## cubic chromium silicide Cr3Si (Pm-3n)
optB86b-vdW results
unit cell volume (Z = 2): 90.48 Å³
volume per atom: 11.31 Å³

## trigonal Hg2Pb2STe3 (P3m1)
MACE-MPA-0+D3(BJ) (machine-learned potential) results
conventional cell volume (8 atoms): 298.5 Å³
volume per atom: 37.32 Å³

## rhombohedral Al2PAs (R3m)
SevenNet-0 (machine-learned potential) results
conventional cell volume (hexagonal axes): 265.4 Å³
number of atoms in the cell: 12
volume per atom: 22.11 Å³

## monoclinic Ge3TiO8 (P2/m)
PBEsol results
volume of the unit cell: 116.1 Å³
number of atoms in the cell: 12

## cubic titanium indium oxide Ti6In2O (Fm-3m)
SevenNet-0 (machine-learned potential) results
unit cell volume (36 atoms): 582.7 Å³

## monoclinic Bi7O5F11 (C2)
revTPSS results
unit-cell volume: 689.5 Å³
number of formula units Z: 2

## M'-TaYO4
LDA results
cell volume: 141.6 Å³
number of atoms in the cell: 12

## Sc2AsSb (Imma)
r2SCAN results
cell volume V: 737.5 Å³
number of formula units Z: 8
volume per atom: 23.05 Å³

## tetragonal strontium hafnium titanium oxide Sr2HfTiO6 (I4/m)
MACE-MPA-0 (machine-learned potential) results
cell volume: 261.7 Å³
number of formula units Z: 2

## Th3Ru (I-42m)
r2SCAN results
volume of the unit cell: 866.9 Å³
number of formula units Z: 8

## monoclinic W2RhPt3 intermetallic (Cm)
r2SCAN results
unit cell volume: 179.4 Å³
number of atoms in the cell: 12

## C6H3F5O3Se (P-1)
r2SCAN+D3(BJ) results
volume of the unit cell: 403.3 Å³
number of formula units Z: 2

## tetragonal TiNbMoZn intermetallic (P4mm)
PET-OMat-S (machine-learned potential) results
unit cell volume: 65.24 Å³
number of atoms in the cell: 4

## rhombohedral Mo2Ru4AgAl intermetallic (R-3m)
HSE06 results
unit-cell volume (hexagonal axes, Z = 3): 341.6 Å³
volume per atom: 14.23 Å³

## monoclinic calcium palladium silicide CaPdSi (P21/c)
r2SCAN results
conventional cell volume: 235.2 Å³
number of formula units Z: 4

## Y3Au2Ag3 (P-62m)
PBEsol results
conventional cell volume: 174.8 Å³
number of formula units Z: 1

## Ba2CPNBr2 (Cm)
LDA results
conventional cell volume: 394.8 Å³
number of formula units Z: 2

## LaY3O6 (Cm)
r2SCAN results
unit cell volume: 285.6 Å³
number of formula units Z: 2

## tetragonal copper nitride CuN3 (I41/a)
PBE results
cell volume V (32 atoms): 617.6 Å³

## ZrTi2Pd3Zn6 (Imm2)
r2SCAN+D3(BJ) results
volume of the unit cell: 353.4 Å³
number of atoms in the cell: 24

## rhombohedral Pt3Ag5 intermetallic (R-3m)
EAM (force field) results
cell volume (hexagonal axes): 372.5 Å³
number of atoms in the cell: 24

## BaNiO2 (R-3m)
r2SCAN+U results
volume of the unit cell (hexagonal axes, 12 atoms): 168.2 Å³

## rhombohedral Zr2CN (R-3m)
LDA results
conventional cell volume (hexagonal axes, Z = 3): 145.7 Å³
volume per atom: 12.14 Å³

## orthorhombic silver bismuth selenide AgBiSe2 (Pnma)
r2SCAN+D4 results
volume of the conventional unit cell: 443.2 Å³
number of formula units Z: 4